DFT results

According to r2SCAN, Sr6GaRu2O12 (space group C2/m) has a total magnetic moment per atom of 0.24 μB/atom.
According to r2SCAN, Ni2Pd4Ag (space group I4/mmm) (remark: the magnetic order is undecided) has a total magnetic moment per atom of 0.00 μB/atom.
According to r2SCAN, TiV3O6 (space group R3) (remark: the magnetic order is undecided) has a total magnetic moment per atom of 0.00 μB/atom.
According to r2SCAN, TiMn5Al4 (space group P4/mmm) has a total magnetic moment per atom of 1.44 μB/atom.
According to r2SCAN+U, Sr2CoRuO6 (space group C2/m) has a total magnetic moment per atom of 0.00 μB/atom.
At the vdW-DF-cx level, CrPd9Ag2 (space group P4/mmm) (FM) (remark: doubtful) shows a total magnetic moment per atom of 0.25 μB/atom.
According to LDA, Sc2MnNi2 (space group Immm) (remark: not the ground state) has a total magnetic moment per atom of 0.66 μB/atom.
At the r2SCAN level, NdRhGe3 (space group I4mm) (remark: 4f moments left out) shows a total magnetic moment per atom of 0.00 μB/atom.
According to r2SCAN+U, Ac2MgCoO6 (space group Fm-3m) has a total magnetic moment per atom of 0.00 μB/atom.
According to r2SCAN, Sc2Ru5Si3 (space group P4/mbm) has a total magnetic moment per atom of 0.00 μB/atom.
According to r2SCAN, Ba2LaF8 (space group I4/mmm) has a total magnetic moment per atom of 0.09 μB/atom.
At the r2SCAN level, Fe3Ni6Ge (space group P2_1/m) shows a total magnetic moment per atom of 1.21 μB/atom.
At the r2SCAN+U level, mullite-type Bi2Fe2Ga2O9 shows a total magnetic moment per atom of 0.00 μB/atom.
At the r2SCAN+rVV10 level, Sr2Ir2Sn (space group Immm) shows a total magnetic moment per atom of 0.00 μB/atom.
At the r2SCAN level, C15 HfW2 (space group Fd-3m) shows a total magnetic moment per atom of 0.00 μB/atom.
According to r2SCAN+rVV10, Cs2WO4 (space group Fmm2) has a total magnetic moment per atom of 0.00 μB/atom.